Calculations on Co on Ga's site in CdGa4P4S [R3m] (site 3a at 0 0 0.2) with HSE06 hybrid DFT yield a trap level E_t − E_v (2-/-) of 2.16 eV and a trap depth E_c − E_t (2-/-) of 0.20 eV.